Formula; Theory; Remark; Total thermal conductivity κ at 300 K [W/(m K)]; Electron thermal conductivity at 300 K [W/(m K)]; Phonon thermal conductivity at 300 K [W/(m K)]
a-Ca59Mg16P5Zr20; r²SCAN; "a learned potential made the glass; the alloy has partly unmixed; this method failed its lab check"; 5.51; 5.12; 0.38
amorphous Mg70Cu24Ag6; r²SCAN; "a learned potential made the glass; this method failed its lab check"; 10.6; 10.0; 0.56